Simulation summary

PBE+U run on Rb4CoO3 (P-1) (remark: another spin order may be lower) finished: net magnetisation per formula unit = 3.00 μ_B
PBEsol+SOC run on GaPt2Fe (I4/mmm) finished: net magnetisation per formula unit = 3.28 μ_B
r2SCAN+U run on LuBi3O6 (P1) finished: net magnetisation per formula unit = 0.00 μ_B
r2SCAN+rVV10 run on PbAg4Li2Br8 (P-3m1) finished: net magnetisation per formula unit = 0.00 μ_B
r2SCAN meta-GGA run on Nb3Sc11O24 (P1) finished: net magnetisation per formula unit = 0.00 μ_B
r2SCAN meta-GGA run on GaCd3SbSe2S (Pmm2) finished: net magnetisation per formula unit = 0.00 μ_B
r2SCAN meta-GGA run on sodium aluminum hydride (P21/c) finished: net magnetisation per formula unit = 0.00 μ_B
r2SCAN meta-GGA run on AlIrTiLi (F-43m) finished: net magnetisation per formula unit = 0.6 μ_B
DFT (PBE) run on RhFeLa2O6 (P21/c) finished: net magnetisation per formula unit = 0.00 μ_B
DFT (PBEsol) run on Ba3Ti2Te6 (I4/mmm) (remark: another spin order may be lower) finished: net magnetisation per formula unit = 1.44 μ_B
r2SCAN meta-GGA run on K2ZnGeTe4 (I-42m) finished: net magnetisation per formula unit = 0.00 μ_B
r2SCAN meta-GGA run on K4B3N3 (P321) finished: net magnetisation per formula unit = 0.00 μ_B
r2SCAN+U run on NaLiV2O6 (C2/c) finished: net magnetisation per formula unit = 0.00 μ_B
r2SCANh run on Mo8AlGa15O48 (Fmm2) finished: net magnetisation per formula unit = 0.00 μ_B
DFT (PBE) run on CuCaSb (P63/mmc) finished: net magnetisation per formula unit = 0.00 μ_B
HISS run on Ho2CN2O2 (P-3m1) (remark: other calculations of this phase find no net moment) finished: net magnetisation per formula unit = 8.00 μ_B
r2SCAN meta-GGA run on rutile-type PdF2 (P42/mnm) finished: net magnetisation per formula unit = 0.00 μ_B
HSE06+D3 run on SbSO4F3 (P212121) finished: net magnetisation per formula unit = 0.00 μ_B
r2SCAN meta-GGA run on Fe4WTi5 (P4/mmm) finished: net magnetisation per formula unit = 0.00 μ_B
r2SCAN+rVV10 run on Cu2MnB4 (Immm) (remark: another spin order may be lower) finished: net magnetisation per formula unit = 3.06 μ_B
DFT (PBE) run on AlFe2B2 MAB phase finished: net magnetisation per formula unit = 2.64 μ_B
r2SCAN meta-GGA run on AlGaSb2 (P-4m2) finished: net magnetisation per formula unit = 0.00 μ_B
r2SCAN meta-GGA run on NiZn2Al (Pmma) finished: net magnetisation per formula unit = 0.00 μ_B
r2SCAN meta-GGA run on Zr11Co4Zn9 (Cmmm) finished: net magnetisation per formula unit = 2.50 μ_B
r2SCAN+D4 run on CdEuGeSe4 (Ama2) (remark: in its own antiferromagnetic order) finished: net magnetisation per formula unit = 0.00 μ_B
DFT-LDA run on CoMgLi2N2 (R3m) (remark: not the ground state) finished: net magnetisation per formula unit = 2.04 μ_B
r2SCAN meta-GGA run on K2LaNb6Cl18 (R-3) finished: net magnetisation per formula unit = 1.00 μ_B
WC run on B2 plutonium monoselenide (remark: another spin order may be lower) finished: net magnetisation per formula unit = 5.92 μ_B
B3LYP run on rock-salt europium(II) selenide finished: net magnetisation per formula unit = 7.0 μ_B
r2SCAN meta-GGA run on CuMoO4 (Cmcm) finished: net magnetisation per formula unit = 0.00 μ_B
r2SCAN meta-GGA run on Ir2MnHf (P4/mmm) finished: net magnetisation per formula unit = 0.00 μ_B
r2SCAN+rVV10 run on Ge2TaNb3Te8 (P1) finished: net magnetisation per formula unit = 0.00 μ_B